DFT results

cubic cesium hexachloroprotactinate(IV) (space group Fm-3m, cubic) by r2SCAN+rVV10 => square root of the per-axis mean-square displacement (MSD) of Cs at 298 K 0.178 Å, square root of the per-axis mean-square displacement (MSD) of Pa at 298 K 0.141 Å, square root of the per-axis mean-square displacement (MSD) of Cl at 298 K 0.186 Å
tetragonal Sr6N2Te3 (space group I4/mmm, tetragonal) by r2SCAN+rVV10 => square root of the per-axis mean-square displacement (MSD) of Sr at 298 K 0.111 Å, square root of the per-axis mean-square displacement (MSD) of N at 298 K 0.098 Å, square root of the per-axis mean-square displacement (MSD) of Te at 298 K 0.107 Å
CaCo2F6 (space group P-31m) by r2SCAN+U => square root of the per-axis mean-square displacement (MSD) of Ca at 298 K 0.090 Å, square root of the per-axis mean-square displacement (MSD) of Co at 298 K 0.091 Å, square root of the per-axis mean-square displacement (MSD) of F at 298 K 0.115 Å
monoclinic LaCuSeS (space group P2_1/c, monoclinic) by r2SCAN => square root of the per-axis mean-square displacement (MSD) of La at 298 K 0.088 Å, square root of the per-axis mean-square displacement (MSD) of Cu at 298 K 0.126 Å, square root of the per-axis mean-square displacement (MSD) of Se at 298 K 0.093 Å, square root of the per-axis mean-square displacement (MSD) of S at 298 K 0.088 Å
rhombohedral SbSiTe3 (space group R-3, rhombohedral) by r2SCAN+rVV10 => square root of the per-axis mean-square displacement (MSD) of Sb at 298 K 0.143 Å, square root of the per-axis mean-square displacement (MSD) of Si at 298 K 0.128 Å, square root of the per-axis mean-square displacement (MSD) of Te at 298 K 0.135 Å
MgAg2Zn (space group Fm-3m) by r2SCAN => square root of the per-axis mean-square displacement (MSD) of Mg at 298 K 0.120 Å, square root of the per-axis mean-square displacement (MSD) of Ag at 298 K 0.121 Å, square root of the per-axis mean-square displacement (MSD) of Zn at 298 K 0.113 Å
monoclinic barium diselenide (space group C2/c, monoclinic) by r2SCAN+rVV10 => square root of the per-axis mean-square displacement (MSD) of Ba at 298 K 0.125 Å, square root of the per-axis mean-square displacement (MSD) of Se at 298 K 0.135 Å
tetragonal Ba2AgPtO6 (space group I4/m, tetragonal) by r2SCAN => square root of the per-axis mean-square displacement (MSD) of Ag at 298 K 0.083 Å, square root of the per-axis mean-square displacement (MSD) of Ba at 298 K 0.099 Å, square root of the per-axis mean-square displacement (MSD) of Pt at 298 K 0.070 Å, square root of the per-axis mean-square displacement (MSD) of O at 298 K 0.114 Å
rhombohedral CaPdF6 (space group R-3, rhombohedral) by r2SCAN => square root of the per-axis mean-square displacement (MSD) of Ca at 298 K 0.129 Å, square root of the per-axis mean-square displacement (MSD) of Pd at 298 K 0.110 Å, square root of the per-axis mean-square displacement (MSD) of F at 298 K 0.156 Å
tetragonal indium(III) phosphate (space group I4_1/amd, tetragonal) by r2SCAN => square root of the per-axis mean-square displacement (MSD) of In at 298 K 0.066 Å, square root of the per-axis mean-square displacement (MSD) of P at 298 K 0.063 Å, square root of the per-axis mean-square displacement (MSD) of O at 298 K 0.086 Å
tetragonal Ba2CuO4 (space group I4/mmm, tetragonal) by r2SCAN => square root of the per-axis mean-square displacement (MSD) of Ba at 298 K 0.081 Å, square root of the per-axis mean-square displacement (MSD) of Cu at 298 K 0.072 Å, square root of the per-axis mean-square displacement (MSD) of O at 298 K 0.100 Å
calciotantite (CaTa4O11) by r2SCAN => square root of the per-axis mean-square displacement (MSD) of Ca at 298 K 0.089 Å, square root of the per-axis mean-square displacement (MSD) of Ta at 298 K 0.061 Å, square root of the per-axis mean-square displacement (MSD) of O at 298 K 0.081 Å
Fe5Ni2 (space group I4/mmm) by r2SCAN => square root of the per-axis mean-square displacement (MSD) of Fe at 298 K 0.072 Å, square root of the per-axis mean-square displacement (MSD) of Ni at 298 K 0.090 Å
hexagonal TlCu(CO3)(OH) (space group P6_3/m, hexagonal) by r2SCAN+rVV10 => square root of the per-axis mean-square displacement (MSD) of Tl at 298 K 0.142 Å, square root of the per-axis mean-square displacement (MSD) of Cu at 298 K 0.112 Å, square root of the per-axis mean-square displacement (MSD) of H at 298 K 0.199 Å, square root of the per-axis mean-square displacement (MSD) of C at 298 K 0.107 Å, square root of the per-axis mean-square displacement (MSD) of O at 298 K 0.131 Å
LaGeSbO6 (space group P312) by r2SCAN => square root of the per-axis mean-square displacement (MSD) of La at 298 K 0.078 Å, square root of the per-axis mean-square displacement (MSD) of Ge at 298 K 0.064 Å, square root of the per-axis mean-square displacement (MSD) of Sb at 298 K 0.061 Å, square root of the per-axis mean-square displacement (MSD) of O at 298 K 0.083 Å
Gd2SnS5 (space group Pbam) by r2SCAN => square root of the per-axis mean-square displacement (MSD) of Gd at 298 K 0.084 Å, square root of the per-axis mean-square displacement (MSD) of Sn at 298 K 0.081 Å, square root of the per-axis mean-square displacement (MSD) of S at 298 K 0.084 Å
tetragonal MgAs2 (space group I4_122, tetragonal) by r2SCAN => square root of the per-axis mean-square displacement (MSD) of Mg at 298 K 0.122 Å, square root of the per-axis mean-square displacement (MSD) of As at 298 K 0.105 Å
tetragonal LaCuAl3 (space group I4mm, tetragonal) by r2SCAN => square root of the per-axis mean-square displacement (MSD) of La at 298 K 0.074 Å, square root of the per-axis mean-square displacement (MSD) of Cu at 298 K 0.087 Å, square root of the per-axis mean-square displacement (MSD) of Al at 298 K 0.086 Å
orthorhombic Sr4N2S (space group Cmcm, orthorhombic) by r2SCAN => square root of the per-axis mean-square displacement (MSD) of Sr at 298 K 0.098 Å, square root of the per-axis mean-square displacement (MSD) of N at 298 K 0.110 Å, square root of the per-axis mean-square displacement (MSD) of S at 298 K 0.109 Å
G-phase Hf6Ni16Si7 by r2SCAN => square root of the per-axis mean-square displacement (MSD) of Hf at 298 K 0.059 Å, square root of the per-axis mean-square displacement (MSD) of Ni at 298 K 0.064 Å, square root of the per-axis mean-square displacement (MSD) of Si at 298 K 0.064 Å
tetragonal yttrium thiophosphate (space group I4_1/acd, tetragonal) by r2SCAN => square root of the per-axis mean-square displacement (MSD) of Y at 298 K 0.099 Å, square root of the per-axis mean-square displacement (MSD) of P at 298 K 0.092 Å, square root of the per-axis mean-square displacement (MSD) of S at 298 K 0.111 Å
monoclinic ZnNiAlO4 (space group C2/c, monoclinic) by r2SCAN+U => square root of the per-axis mean-square displacement (MSD) of Zn at 298 K 0.067 Å, square root of the per-axis mean-square displacement (MSD) of Ni at 298 K 0.054 Å, square root of the per-axis mean-square displacement (MSD) of Al at 298 K 0.061 Å, square root of the per-axis mean-square displacement (MSD) of O at 298 K 0.066 Å
orthorhombic Cs3RbCl4 (space group Cmmm, orthorhombic) by r2SCAN+rVV10 => square root of the per-axis mean-square displacement (MSD) of Cs at 298 K 0.180 Å, square root of the per-axis mean-square displacement (MSD) of Rb at 298 K 0.179 Å, square root of the per-axis mean-square displacement (MSD) of Cl at 298 K 0.187 Å
cubic Hg3OCl4 (space group P2_13, cubic) by r2SCAN => square root of the per-axis mean-square displacement (MSD) of Hg at 298 K 0.159 Å, square root of the per-axis mean-square displacement (MSD) of O at 298 K 0.161 Å, square root of the per-axis mean-square displacement (MSD) of Cl at 298 K 0.180 Å
monoclinic PdSe2O5 (space group C2/c, monoclinic) by r2SCAN+rVV10 => square root of the per-axis mean-square displacement (MSD) of Pd at 298 K 0.101 Å, square root of the per-axis mean-square displacement (MSD) of Se at 298 K 0.102 Å, square root of the per-axis mean-square displacement (MSD) of O at 298 K 0.121 Å
orthorhombic cesium bromodiiodide (space group Pnma, orthorhombic) by r2SCAN+rVV10 => square root of the per-axis mean-square displacement (MSD) of Cs at 298 K 0.192 Å, square root of the per-axis mean-square displacement (MSD) of I at 298 K 0.181 Å, square root of the per-axis mean-square displacement (MSD) of Br at 298 K 0.192 Å
Li2Nb2SeS3 (space group P3m1) by r2SCAN => square root of the per-axis mean-square displacement (MSD) of Li at 298 K 0.132 Å, square root of the per-axis mean-square displacement (MSD) of Nb at 298 K 0.062 Å, square root of the per-axis mean-square displacement (MSD) of Se at 298 K 0.070 Å, square root of the per-axis mean-square displacement (MSD) of S at 298 K 0.072 Å
trigonal cadmium metaarsenate (space group P-31m, trigonal) by r2SCAN => square root of the per-axis mean-square displacement (MSD) of Cd at 298 K 0.078 Å, square root of the per-axis mean-square displacement (MSD) of As at 298 K 0.059 Å, square root of the per-axis mean-square displacement (MSD) of O at 298 K 0.073 Å
stannite-type CuZn2GaS4 by r2SCAN => square root of the per-axis mean-square displacement (MSD) of Cu at 298 K 0.117 Å, square root of the per-axis mean-square displacement (MSD) of Zn at 298 K 0.101 Å, square root of the per-axis mean-square displacement (MSD) of Ga at 298 K 0.089 Å, square root of the per-axis mean-square displacement (MSD) of S at 298 K 0.088 Å
trigonal Sc4In2O9 (space group P-3c1, trigonal) by r2SCAN => square root of the per-axis mean-square displacement (MSD) of Sc at 298 K 0.064 Å, square root of the per-axis mean-square displacement (MSD) of In at 298 K 0.063 Å, square root of the per-axis mean-square displacement (MSD) of O at 298 K 0.073 Å
tetragonal YRh2Si2 (space group I4/mmm, tetragonal) by r2SCAN => square root of the per-axis mean-square displacement (MSD) of Y at 298 K 0.072 Å, square root of the per-axis mean-square displacement (MSD) of Rh at 298 K 0.059 Å, square root of the per-axis mean-square displacement (MSD) of Si at 298 K 0.065 Å
cubic Ca3PI3 (space group I4_132, cubic) by r2SCAN+rVV10 => square root of the per-axis mean-square displacement (MSD) of Ca at 298 K 0.114 Å, square root of the per-axis mean-square displacement (MSD) of P at 298 K 0.102 Å, square root of the per-axis mean-square displacement (MSD) of I at 298 K 0.123 Å